First-principles data

Calculations on Pb7SeBr12 (R-3, No. 148) with r2SCAN+rVV10 yield a net moment per formula unit of 0.00 μB.

Calculations on PuCeBa2O6 (Fm-3m, No. 225) with MGGAC (remark: another spin order may be lower) yield a net moment per formula unit of 4.0 μB.

Calculations on Sn2Ni9Gd (P4/mbm, No. 127) with PBE+U (remark: another spin order may be lower) yield a net moment per formula unit of 6.79 μB.

Calculations on IrLa2 (I4/mcm, No. 140) with DFT-PBE yield a net moment per formula unit of 0.00 μB.